compound & symmetry & case & theory & remark & result \\
\hline
tetragonal RbKLi2Te2 & P4mm, no. 99 & - & GGA-PBEsol & - & lowest ω_opt(Γ) (< 0 if imaginary) 63.02 1/cm; mean electronic dielectric constant ε∞ 4.615; mean long-wavelength refractive index 2.148; double refraction (ne − no) -0.088 \\
monoclinic K2Tl3InI6 & C2, no. 5 & - & HSE & doubtful & me* 0.47 mₑ \\
orthorhombic CuC2O4·3H2O & Pcca, no. 54 & - & r²SCAN+U+rVV10 & - & saturation magnetisation μ_0M_s 0.076 T \\
Sr2Au3Sn & Imm2 & - & r²SCAN & - & spectral width of the indefinite-permittivity range 0.00 eV; avg. Im ε_inter for λ from 800 to 2500 nm 30 \\
glassy O71.43Nb28.57 & - & Ag in an interstitial position, EF = 0 at the VBM, Ag reference state: fcc crystal, averaged over sites & r²SCAN & the same calculation in HSE06 failed its lab check; a learned potential made the glass; only 2 of 6 sites gave a value & formation energy in charge state -1 4.51 eV \\
orthorhombic Ce2CuSbS5 & Ima2, no. 46 & - & r²SCAN & - & zz component of the Cu electric-field-gradient tensor in its principal axis system -4.29 ×10²¹ V/m²; asymmetry parameter of the electric field gradient at Cu 0.06; unsigned quadrupole coupling constant (QCC) of Cu 22.8 MHz; maximum copper nuclear quadrupole resonance (NQR) frequency 11.4 MHz; zz component of the Sb electric-field-gradient tensor in its principal axis system -23.1 ×10²¹ V/m²; asymmetry parameter of the electric field gradient at Sb 0.20 \\
HfFe2P2 & I4/mmm & - & r²SCAN & - & absorptive part of the interband relative permittivity at 0.5 eV 25; absorptive part of the interband relative permittivity at 0.75 eV 40; absorptive part of the interband relative permittivity at 1 eV 36; absorptive part of the interband relative permittivity at 1.25 eV 27; absorptive part of the interband relative permittivity at 1.5 eV 18; absorptive part of the interband relative permittivity at 2 eV 14 \\
Sc2TiRh3 & P4/mmm & - & r²SCAN & - & zz component of the Sc electric-field-gradient tensor in its principal axis system -1.16 ×10²¹ V/m²; asymmetry parameter of the electric field gradient at Sc 0.00; unsigned quadrupole coupling constant (QCC) of Sc 6.15 MHz; maximum scandium nuclear quadrupole resonance (NQR) frequency 1.32 MHz; zz component of the Ti electric-field-gradient tensor in its principal axis system 0.23 ×10²¹ V/m²; asymmetry parameter of the electric field gradient at Ti 0.00 \\
trigonal CsYHgBr6 & P312, no. 149 & at p = 3 GPa & r²SCAN & - & lowest ω_opt(Γ) (< 0 if imaginary) -31.16 1/cm; mean electronic dielectric constant ε∞ 3.538; mean long-wavelength refractive index 1.881; double refraction (ne − no) -0.084 \\
Rh(001) on YAlO3(001) (orthorhombic perovskite structure) & - & - & r²SCAN+rVV10 with HSE06 band edges & - & barrier height ΦBn 3.85 eV \\
tetragonal Y3PdZn2 & P4/mmm, no. 123 & - & v2-sregTM & - & density of states N(E) averaged over approximately EF ± 0.4 eV 0.694 states/eV per atom \\
triclinic Hf3STe3Se2 & P1, no. 1 & - & optB86b-vdW & - & density of states N(E) averaged over approximately EF ± 0.2 eV 0.076 states/eV per atom \\
Hf2CrMn & Fm-3m & -1% uniaxial strain along [111] & r²SCAN & - & calculated bandgap 0.00 eV \\
tetragonal AlAm2TaO6 & I4/m, no. 87 & - & r²SCAN & - & in-plane (ab) hole effective mass 3.2 mₑ; effective mass of holes in the c direction 6.0 mₑ \\
cubic Ti3Ir2ZnO & Fd-3m, no. 227 & - & r²SCAN & - & mass density 10.81 g cm⁻³; energy relative to competing phases 35 meV per atom; crystal binding energy relative to isolated atoms 5.99 eV atom⁻¹; total density of states (TDOS) at EF 0.57 per eV per atom \\
triclinic Rb2BaZn2S4 & P-1, no. 2 & 25% unlike-species pairs, P-1 ordering & GGA-PBEsol & doubtful: it relaxed to a cell whose proportions differ from the given one's by over 8% & ΔEf -1.19 eV atom⁻¹ \\